Calculated properties

compound  symmetry  case  theory  result  experiment
hexagonal Ti$_2$SiB$_2$  No. 194  -  r2SCAN meta-GGA  theoretical density 4.28 g/cm3; ΔE vs. competing phases 96 meV/atom; crystal binding energy relative to isolated atoms 6.18 eV/atom; density of states at the Fermi level 0.23 per eV per atom  -
orthorhombic Rh$_2$YB$_6$  No. 71  -  r2SCAN meta-GGA  theoretical density 6.62 g/cm3; ΔE vs. competing phases 139 meV/atom; crystal binding energy relative to isolated atoms 6.22 eV/atom; density of states at the Fermi level 0.21 per eV per atom  -
orthorhombic BiI$_2$Cl  No. 71  -  r2SCAN+D4  theoretical density 5.19 g/cm3; ΔE vs. competing phases 32 meV/atom  -
full-Heusler BiPd$_2$Y  -  -  DFT (PBE)  theoretical density 10.11 g/cm3; ΔE vs. competing phases 74 meV/atom; crystal binding energy relative to isolated atoms 4.28 eV/atom; density of states at the Fermi level 0.32 per eV per atom  -
hexagonal AlZr$_2$N  No. 194  -  r2SCAN meta-GGA  theoretical density 5.66 g/cm3; ΔE vs. competing phases 51 meV/atom; crystal binding energy relative to isolated atoms 6.14 eV/atom; density of states at the Fermi level 0.37 per eV per atom  -
orthorhombic ordered Hf$_{0.5}$Zr$_{0.5}$Ni  No. 51  -  r2SCAN meta-GGA  theoretical density 9.89 g/cm3; crystal binding energy relative to isolated atoms 5.82 eV/atom; density of states at the Fermi level 0.52 per eV per atom  -
orthorhombic ZnSb$_2$O$_3$Cl$_2$  No. 62  -  r2SCAN+D4  theoretical density 4.64 g/cm3; ΔE vs. competing phases -23 meV/atom  -
L12 Pd$_3$Ti  No. 221  -  r2SCAN meta-GGA  theoretical density 10.32 g/cm3; ΔE vs. competing phases 9 meV/atom; crystal binding energy relative to isolated atoms 4.89 eV/atom; density of states at the Fermi level 0.30 per eV per atom  -
Lu3Zr4Pd8  I4/mmm  no spin  r2SCAN meta-GGA  theoretical density 10.16 g/cm3; crystal binding energy relative to isolated atoms 5.33 eV/atom; density of states at the Fermi level 0.854 per eV per atom  -
VReBr6  P31m  -  r2SCAN+U+rVV10  theoretical density 5.28 g/cm3; ΔE vs. competing phases 16 meV/atom  -
rhombohedral RuK$_2$SbO$_6$  No. 148  -  r2SCAN meta-GGA  theoretical density 4.40 g/cm3; crystal binding energy relative to isolated atoms 4.35 eV/atom  -
cubic AgMgLuLi  No. 216  -  r2SCAN meta-GGA  theoretical density 6.43 g/cm3; crystal binding energy relative to isolated atoms 2.76 eV/atom; density of states at the Fermi level 0.91 per eV per atom  -
tetragonal MgRa$_2$F$_6$  No. 139  -  r2SCAN meta-GGA  theoretical density 6.91 g/cm3; ΔE vs. competing phases -1 meV/atom; crystal binding energy relative to isolated atoms 5.11 eV/atom  -
cubic Dy$_3$S$_4$  No. 220  -  r2SCAN meta-GGA  theoretical density 7.20 g/cm3; ΔE vs. competing phases 98 meV/atom; density of states at the Fermi level 0.60 per eV per atom  -
tetragonal CrMgAs  No. 129  -  r2SCAN+rVV10  theoretical density 4.80 g/cm3; ΔE vs. competing phases 61 meV/atom; crystal binding energy relative to isolated atoms 3.34 eV/atom; density of states at the Fermi level 0.02 per eV per atom  -
rhombohedral LuLaCa$_2$O$_5$  No. 160  -  r2SCAN meta-GGA  theoretical density 6.03 g/cm3; crystal binding energy relative to isolated atoms 6.37 eV/atom  -
B2 nickel beryllide  -  -  DFT (PBE)  theoretical density 6.31 g/cm3; ΔE vs. competing phases -148 meV/atom; crystal binding energy relative to isolated atoms 4.71 eV/atom; density of states at the Fermi level 0.54 per eV per atom  density 6.25 g/cm³ (B2)
trigonal Pb$_2$AgCuNd$_2$  No. 156  -  DFT (PBEsol)  theoretical density 9.95 g/cm3; density of states at the Fermi level 0.17 per eV per atom  -
BaHg2As2  I4/mmm  -  r2SCAN meta-GGA  theoretical density 8.56 g/cm3; ΔE vs. competing phases 124 meV/atom; crystal binding energy relative to isolated atoms 2.21 eV/atom; density of states at the Fermi level 0.34 per eV per atom  -
cubic GaVCo$_2$  No. 225  -  DFT (PBEsol)  theoretical density 8.63 g/cm3; density of states at the Fermi level 0.44 per eV per atom  -
trigonal RhNiSe$_2$  No. 164  -  r2SCAN meta-GGA  theoretical density 8.04 g/cm3; ΔE vs. competing phases 117 meV/atom; crystal binding energy relative to isolated atoms 4.09 eV/atom; density of states at the Fermi level 0.32 per eV per atom  -
tetragonal Rh$_2$LaCaSi$_2$  No. 129  -  r2SCAN+rVV10  theoretical density 6.07 g/cm3; crystal binding energy relative to isolated atoms 5.57 eV/atom; density of states at the Fermi level 0.362 per eV per atom  -
monoclinic Pd$_3$Ag$_2$O$_8$  No. 8  -  DFT (PBEsol)  theoretical density 6.90 g/cm3; density of states at the Fermi level 0.34 per eV per atom  -
Cs2PbSn  C2/c  -  r2SCAN+rVV10  theoretical density 5.22 g/cm3; ΔE vs. competing phases 17 meV/atom; crystal binding energy relative to isolated atoms 2.44 eV/atom  -